Simulation summary

RPA@r2SCAN predicts that Mn2FeNi in Pmm2 (remark: doubtful: it includes the strain energy of another functional's geometry) has a MnFe–MnNi mixing energy (Pmmn endmembers as reference) of 1.980 meV per atom.